Simulation summary

formula  space group  functional  remark  result
Co3Pt2PdNi2  Pmmm  MS-B86bl  another spin order may be lower  net magnetic moment 8.60 μB/formula unit
lead niobium oxide PbNb₂O₆  #147  r²SCAN  -  total magnetic moment 0.00 μB/formula unit
Ti3O5  Cmcm  r²SCAN  -  magnetic moment 2.0 μB/formula unit
strontium copper oxide Sr₃Cu₂O₄  #166  r²SCAN  -  total spin moment 0.00 μB per formula unit
Mn₆TeSe₅  #155  PBE  -  net magnetic moment 0.00 μB per formula unit
Mo5Co  Cmmm  OFR2  another spin order may be lower  total magnetic moment per formula unit 2.11 μB
InO  Pnnm  r²SCAN  -  magnetic moment 0.00 μB per formula unit
CuZnO2  I41/amd  PBEsol  another spin order may be lower  magnetic moment 0.55 μB per formula unit
CaMn₂Bi₂ intermetallic  #11  MS0  not the ground state  total spin moment 7.44 μB/formula unit
lanthanum actinium iron oxide LaAc₃Fe₄O₁₂  #137  r2SCAN+U  -  total spin moment 0.00 μB per formula unit
MoAsF  #187  MS2  -  net magnetic moment per formula unit 0.00 μB
scacchite (MnCl₂)  -  LAK  -  total spin moment per formula unit 5.00 μB
ilmenite-type ZnMnO₃  -  HSE06  -  magnetic moment 3.0 μB per formula unit
Bi2SeS2  C2/m  r2SCAN+D4  -  net moment 0.00 μB/formula unit
C15 HfMo₂  -  optB88-vdW  -  net magnetic moment 0.00 μB/formula unit
KCoAsO4  R-3  r2SCAN+U+rVV10  -  total spin moment per formula unit 0.00 μB